Formula  Symmetry  Theory  Result
Cu2CdGeS4  I-42m  r²SCAN  band edge's slope at 300 K (valence edge at a fixed lattice) 0.00 meV/K; band edge's zero point shift (valence edge at a fixed lattice) 18 meV; band edge's shift at 300 K (valence edge at a fixed lattice) 14 meV
PrCl₂F  #194  r²SCAN  band edge's slope at 300 K (conduction edge at a fixed lattice) -0.28 meV/K; band edge's zero point shift (conduction edge at a fixed lattice) -128 meV; band edge's shift at 300 K (conduction edge at a fixed lattice) -173 meV
trirutile ZnTa₂O₆  -  r²SCAN  band edge's slope at 300 K (valence edge at a fixed lattice) 0.29 meV/K; band edge's zero point shift (valence edge at a fixed lattice) 249 meV; band edge's shift at 300 K (valence edge at a fixed lattice) 294 meV
2H-MoSe₂  #194  r²SCAN  band edge's slope at 300 K (conduction edge at a fixed lattice) -0.20 meV/K; band edge's zero point shift (conduction edge at a fixed lattice) -30 meV; band edge's shift at 300 K (conduction edge at a fixed lattice) -69 meV
2H-WS₂  #194  r²SCAN  band edge's slope at 300 K (valence edge at a fixed lattice) -0.01 meV/K; band edge's zero point shift (valence edge at a fixed lattice) 0.00 meV; band edge's shift at 300 K (valence edge at a fixed lattice) -2 meV
Ag2ZnSnTe4  I-4  r²SCAN  band edge's slope at 300 K (conduction edge at a fixed lattice) -0.15 meV/K; band edge's zero point shift (conduction edge at a fixed lattice) -12 meV; band edge's shift at 300 K (conduction edge at a fixed lattice) -50 meV
ZnGeAsP  #24  r²SCAN  band edge's slope at 300 K (conduction edge at a fixed lattice) -0.21 meV/K; band edge's zero point shift (conduction edge at a fixed lattice) -32 meV; band edge's shift at 300 K (conduction edge at a fixed lattice) -74 meV